DFT results

At the CHGNet 0.3.0 (machine-learned potential) level, cobalt monogermanide (CoGe) (space group Pm3̄m) shows a cell volume V of 24.44 Å³ and a number of formula units Z of 1.